{"compound": "VHfTaS6 (vanadium hafnium tantalum sulfide)", "space_group": "R-3, #148", "system": "R-3 site ordering, fraction of unlike pairs = 100%", "method": "GAM", "remark": "doubtful: it includes the strain energy of another functional's geometry", "ΔE relative to the R3 configuration [meV atom⁻¹]": 0.032}
{"compound": "ZrTiSnS6 (zirconium titanium tin sulfide)", "space_group": "R-3, #148", "system": "R-3 site ordering, fraction of unlike pairs = 100%", "method": "rev-vdW-DF2", "ΔE relative to the R3 configuration [meV atom⁻¹]": 0.027}